DFT results

| formula | symmetry | case | functional | remark | result | expt. |
|---|---|---|---|---|---|---|
| rock-salt PaN | - | - | HSE06 hybrid DFT | - | calculated bandgap energy 0.00 eV | - |
| trigonal CsTlUBr6 | P-31c, trigonal | - | HSE06 hybrid DFT | - | calculated min. direct gap 2.99 eV | - |
| NaH2N | Pmmn | - | r2SCAN meta-GGA | - | ε(0) 18.6 | - |
| monoclinic BaCrF5 | C2/c, monoclinic | - | HSE06 hybrid DFT | - | maximum absolute local magnetic moment on Cr (atomic-sphere integration) 2.40 μB | - |
| Al2O3 | C2/m | V migration by the interstitial mechanism, θ-phase, charge +3, unpaired electrons: 2 | r2SCAN meta-GGA | - | E_m along [0 1 0] 0.66 eV; two-dimensional migration barrier ΔE_m in the (1 0 0) plane (upper limit) 1.34 eV; upper-bound migration barrier for 3D percolation 1.63 eV | - |
| orthorhombic BaSr2O3 | Immm, orthorhombic | H interstitial (H_i) | r2SCAN with HSE06 band edges | - | transition level (1+/1-) above E_v 2.80 eV; transition level (1+/1-) below E_c 1.13 eV | - |
| orthorhombic Sr8Cu7Pd | Pmm2, orthorhombic | middle pair | r2SCAN meta-GGA | doubtful | pair association energy (negative favors association) 0.096 eV | - |
| monoclinic NaTcBr5 | C2/c, monoclinic | - | r2SCAN+rVV10 | - | average Bader charge of Na 0.89 e; average Bader charge of Tc 1.40 e; average Bader charge of Br -0.46 e | - |
| HfO2(110) (Fm-3m) on top of SiB3(010) (Imma) | - | - | r2SCAN+rVV10 | - | work of interfacial separation 1.51 J m⁻²; d_min (film–substrate) 1.74 angstrom; interface dipole Δ -2.13 eV | - |
| orthorhombic CaF2 | Pnma, orthorhombic | vacant F site (Vac_F), site 4c at 0.48 0.25 0.84 | r2SCAN with HSE06 band edges | - | 0–0 transition energy for hole capture starting from charge state 0 7.39 eV; d_FC (hole capture, initial charge state 0) 1.84 eV; average phonon energy for hole capture in charge state 0 40 meV; Huang–Rhys factor (lower bound) for hole capture in the 0 charge state 45.9; classical barrier for nonradiative hole capture in charge state 0 4.19 eV; E_em (radiative h⁺ capture, initial charge 0) 5.55 eV | - |
| rhombohedral BiRhF6 | R-3, rhombohedral | - | r2SCAN meta-GGA | - | elastic tensor component C15 -8.3 GPa | - |
| rhombohedral CdGa4P4Se | R3m, rhombohedral | +1% uniaxial strain along [0001], other dimensions held | DFT (PBEsol) | - | lowest zone-center optical phonon frequency (negative if imaginary) 36.45 1/cm | - |
| monoclinic PtP2Br8 | C2/m, monoclinic | - | r2SCAN+rVV10 | - | distance to the convex hull 0.0 meV per atom; cohesive energy E_c 2.70 eV/atom; crystallographic density D_x 4.17 g/cm³; formation enthalpy with spin-orbit coupling -0.408 eV/atom | - |
| monoclinic NaY(SO4)2 | P2_1/m, monoclinic | - | r2SCAN meta-GGA | - | vibrational contribution to the free energy at 50 K 90 meV per atom; vibrational contribution to the free energy at 100 K 88 meV per atom; vibrational contribution to the free energy at 200 K 79 meV per atom; vibrational contribution to the free energy at 298 K 63 meV per atom; vibrational contribution to the free energy at 600 K -18 meV per atom; vibrational contribution to the free energy at 1000 K -177 meV per atom | - |
| cubic ordered Ga0.25Al0.75Sb | P-43m, cubic | Sb-on-Ga antisite (Sb_Ga) | r2SCAN+rVV10 with HSE06 band edges | further charges may be stable | ZPL position for electron capture by a center of charge +2 0.74 eV; Franck–Condon relaxation energy on electron trapping by the +2 charge state 0.09 eV; luminescence peak if a centre of charge +2 captures an electron radiatively 0.65 eV; luminescence band width at 300 K for capture of an electron by the defect with charge +2 0.16 eV | - |
| tetragonal Ta2Nb5Rh | I4/mmm, tetragonal | neutral vacant Rh site (Vac_Rh), 32-atom cell, from the pure elements | r2SCAN meta-GGA | - | E_f 4.31 eV | - |
| CaBiSc2O6 | R3 | - | r2SCAN meta-GGA | - | volume per atom 13.1 Å3/atom | - |
| tetragonal CuMn2S4 | I4_1/amd, tetragonal | Zn-for-Mn substitution (Zn_Mn), 1 in 8 | PBEsol+DMFT | - | max. long-lived d moment (PM state) 3.407 μB; largest equal-time local magnetic moment of any d shell 3.613 μB | - |
| ε-Ag3Sn | Pmmn | - | rMS-RPBEl | - | D(E) averaged from about 0.2 eV below to about 0.2 eV above E_F 0.279 states/eV per atom | - |
| tetragonal TeO2 | P-42_1m, tetragonal | - | DFT-LDA | doubtful: it includes the strain energy of another functional's geometry | enthalpy of formation -1.33 eV/atom | TeO2 (P41212): formation enthalpy = -77.69 kcal/mol (298 K) |
| monoclinic K2LiBO3 | C2, monoclinic | electron carriers | r2SCAN + spin-orbit coupling | - | Seebeck coefficient (1e+18 cm⁻³ doping, 300 K) -414 μV/K; Seebeck coefficient (1e+19 cm⁻³ doping, 300 K) -223 μV/K; Seebeck coefficient (1e+20 cm⁻³ doping, 300 K) -74 μV/K | - |
| triclinic KYHP3O10 | P-1, triclinic | - | r2SCAN meta-GGA | - | highest infrared-active longitudinal optical mode frequency 2836 1/cm | - |
| Sc4Pd3Cu | P4/mmm | - | r2SCAN meta-GGA | - | ε_2^inter(0.5 eV) 70; ε_2^inter(0.75 eV) 25; ε_2^inter(1 eV) 21; ε_2^inter(1.25 eV) 12; ε_2^inter(1.5 eV) 6.9; ε_2^inter(2 eV) 5.0 | - |
| NbPd6Ag | P4/mmm | - | r2SCAN meta-GGA | - | resistivity × MFP, worst axis 18.6 ×10⁻¹⁶ Ω m² | - |